Task: estimate the Boltzmann equation in r2SCAN+rVV10 result for ordered Ga$_{0.2}$Al$_{0.8}$P in R3m (temperature: 300, grain: 20).
Answer: direction-averaged lattice contribution to the thermal conductivity at room temperature from Boltzmann transport theory at the r2SCAN level 53.50 W/m·K, lattice contribution to the thermal conductivity along the least conducting axis at room temperature, calculated by solving the BTE with the r²SCAN functional 30.54 W/m·K, anisotropy factor κ$_{lat}$(max)/κ$_{lat}$(min) at room temperature from the BTE with the r2SCAN meta-GGA 2.13, average frequency-normalised phonon linewidth at room temperature (Boltzmann transport, r2SCAN) 0.40 %, proportion of κ$_{L}$ due to wave-like phonon tunnelling at room temperature (Boltzmann equation, r2SCAN) 0.17 % and average lattice thermal conductivity at room temperature for a grain size of 20 nm (r2SCAN+rVV10) 8.1 W/m·K

Task: estimate the Boltzmann equation in r2SCAN+rVV10 result for ordered SiTe$_{0.5}$S$_{0.5}$ in P1 (temperature: 300).
Answer: direction-averaged lattice contribution to the thermal conductivity at room temperature from Boltzmann transport theory at the r2SCAN level 3.34 W/m·K, lattice contribution to the thermal conductivity along the least conducting axis at room temperature, calculated by solving the BTE with the r²SCAN functional 0.68 W/m·K, anisotropy factor κ$_{lat}$(max)/κ$_{lat}$(min) at room temperature from the BTE with the r2SCAN meta-GGA 6.95, average frequency-normalised phonon linewidth at room temperature (Boltzmann transport, r2SCAN) 1.13 % and proportion of κ$_{L}$ due to wave-like phonon tunnelling at room temperature (Boltzmann equation, r2SCAN) 3.90 %